Crystal & Space group & Theory & Remark & Result & measured \\
\hline
glassy SbSe (atomic ratio Sb:Se = 44:56) & - & r2SCAN+rVV10 & a learned potential made the glass & density 5.27 g/cm³ & - \\
orthorhombic GaAuBa & Pnma & r2SCAN & - & density 8.619 g/cm³; mean distance to the nearest neighbour 2.890 Å; lattice constant a 7.885 Å; lattice constant b 5.044 Å; lattice constant c 7.829 Å; mean distance from Ga to its 4 nearest neighbours 2.827 Å & - \\
monoclinic AgNiGe2 & P21/m & PBEsol & - & density 8.382 g/cm³; mean distance to the nearest neighbour 2.480 Å; lattice constant a 6.151 Å; lattice constant b 2.949 Å; lattice constant c 6.925 Å; β of the conventional cell 100.4 ° & - \\
glassy Al–Ge–P–Si–O (14.9 at.% Al, 10.1 at.% Ge, 6.6 at.% P, 3.1 at.% Si and 65.3 at.% O) & - & r2SCAN+rVV10 & a learned potential made the glass & density 3.069 g/cm³; Young's modulus 74.489 GPa; mean coordination of the cations 4.181; mean bond length 1.716 Å; formation energy -2.550 eV/atom & - \\
Cr2Zn & I4/mmm & r2SCAN & - & density 6.86 g/cm³; cohesive energy 2.79 eV/atom & - \\
monoclinic Ti2Al2SiO9 & C2/c & r2SCAN & - & density 4.13 g/cm³; energy above competing phases 97 meV/atom; cohesive energy 6.49 eV/atom & - \\
orthorhombic VFeCoO5 & Pnma & r2SCAN & - & density 4.07 g/cm³; energy above competing phases 35 meV/atom; cohesive energy 5.46 eV/atom & - \\
glassy Si–Y–O (29.1 at.% Si, 5.1 at.% Y and 65.8 at.% O) & - & r2SCAN+rVV10 & a learned potential made the glass & density 2.72 g/cm³ & - \\
orthorhombic Sn2NiPd4Ag & Amm2 & PBEsol & - & density 11.09 g/cm³; mean distance to the nearest neighbour 2.741 Å; lattice constant a 4.553 Å; lattice constant b 5.674 Å; lattice constant c 9.618 Å; mean distance from the Ag site to its 12 nearest neighbours 2.809 Å & - \\
δ′-Ti2N & I41/amd & r2SCAN & - & density 4.83 g/cm³; energy above competing phases 16 meV/atom; cohesive energy 6.16 eV/atom; states at Fermi level 0.41 per eV per atom & Ti2N (P42/mnm): density 4.913 g/cm³ (X-ray density) \\
orthorhombic Ni4ZnO6 & Cmcm & r2SCAN+U & - & density 6.45 g/cm³ & - \\
glassy Ta–Ga–Hf–O (18.2 at.% Ta, 9.9 at.% Ga, 3.8 at.% Hf and 68.1 at.% O) & - & r2SCAN+rVV10 & a learned potential made the glass & density 7.200 g/cm³; Young's modulus 99.581 GPa; mean coordination of the cations 5.419; mean bond length 1.967 Å; formation energy -2.836 eV/atom & - \\
La2GeTe & P42/mmc & r2SCAN+rVV10 & - & density 6.10 g/cm³; energy above competing phases 18 meV/atom; cohesive energy 5.23 eV/atom; states at Fermi level 0.10 per eV per atom & - \\
rhombohedral Ba2TiO6Te & R3 & r2SCAN & - & density 5.97 g/cm³; energy above competing phases 102 meV/atom; cohesive energy 5.46 eV/atom & - \\
defect chalcopyrite CdIn2Te4 & I-4 & r2SCAN+rVV10 & - & density 5.73 g/cm³; energy above competing phases -18 meV/atom; cohesive energy 2.85 eV/atom & density 5.9 g/cm³ (defect chalcopyrite) \\
orthorhombic NiGe & Cmcm & r2SCAN & - & density 8.39 g/cm³; energy above competing phases 180 meV/atom; cohesive energy 4.35 eV/atom; states at Fermi level 0.43 per eV per atom & - \\